Task: estimate the r2SCAN+rVV10 result for AsCrS₃ (Pnma) (T = 300 K).
Answer: cubic anharmonicity of the forces at classical thermal amplitudes as a percentage of the harmonic term 16, percent of heat-carrying phonon scattering due to four-phonon processes 7 and percentage contribution of tunneling to thermal conductivity 2

Q: What does r2SCAN give for CuRhZn₂ (P4/mmm)?
A: The Rh 4d partial density of states at the Fermi level per eV per Rh atom is 0.29, the Cu 3d partial density of states at the Fermi level per eV per Cu atom is 0.034 and the Zn 3d partial density of states at the Fermi level per eV per Zn atom is 0.006.

Q: What does r2SCAN give for MgO₆Ti₂Zn (R3)?
A: The optical dielectric constant is 4.86, the ε_ion is 16.4, the refractive index (RI) is 2.20, the Δn is 0.246, the sub-bandgap reflectance is 0.141 and the electronic polarizability is 13.8 Å³ per formula unit.

Task: estimate the HSE06 result for ordered CoSb₀.₅As₀.₅ (Pmma).
Answer: computed electronic band gap 0.0 eV